compound  symmetry  functional  elastic tensor component C11 [GPa]  elastic tensor component C12 [GPa]  elastic tensor component C13 [GPa]  elastic tensor component C22 [GPa]  elastic tensor component C23 [GPa]  elastic tensor component C33 [GPa]
Sb2Te5  C2/m  r²SCAN+rVV10  10.6  3.8  0.9  67.6  16.9  16.7